DFT results

- γ-copper(I) iodide: PBE+D3 formation energy from the elements -0.05 eV/atom [measured: formation enthalpy = -67.8 kJ/mol (marshite, 298 K)]